monoclinic HfNb2Sn (P2_1/m) by r²SCAN => density of states within about 0.2 eV of the Fermi level 0.804 states/eV per atom
monoclinic dicopper tin trisulfide (Cc), at 9 GPa by OFR2 => calculated band gap 0.00 eV
defect chalcopyrite zinc aluminum telluride, Te vacancy by r2SCAN+rVV10 with HSE06 band edges (remark: further charges may be stable) => zero phonon line (hole capture at charge -2) 1.59 eV, relaxation energy (hole capture at charge -2) 0.38 eV, mean phonon energy (hole capture at charge -2) 24 meV, classical barrier to nonradiative capture (hole capture at charge -2) 0.95 eV, emission peak if radiative (hole capture at charge -2) 1.21 eV, emission width at 300 K (hole capture at charge -2) 0.34 eV
NiZrO3 (R-3) by HSE06 => volume 11.4 Å³/atom